Calculated properties

At the r2SCANh level, Ca3Fe2Si3O12 (Ia-3d) shows a Fe spin moment of 4.07 μB.